DFT results

r2SCAN run on La₆BiSbSe₆ [Cm] finished: electron effective mass = 0.51 mₑ
r²SCAN+rVV10 run on C16H30Si2 [P-1] finished: electron effective mass = 18.00 mₑ
r2SCAN run on Rb₂BiSbO₄ [C2] finished: electron effective mass = 0.85 mₑ
optPBE-vdW run on C₁₂H₁₂Br₁₂ [P1̄] finished: electron effective mass = 1.91 mₑ
r2SCAN run on PbBPO₅ [P3₁21] finished: electron effective mass = 0.85 mₑ
r²SCAN+rVV10 run on beta-GeBr₄ finished: electron effective mass = 3.40 mₑ
r2SCAN run on KNaBeGeCl₆ [R3], ε_biax = -1% in the (0001) plane finished: electron effective mass = 1.55 mₑ
r²SCAN+rVV10 run on C₄H₆EuN₃O₇ [P3₂21] finished: electron effective mass = 37.00 mₑ